Computed values

Within sX-LDA, lanthanum yttrium antimonide (La$_3$YSb$_4$) (Cmmm) is found to have a computed E$_{gap}$ of 0.00 eV.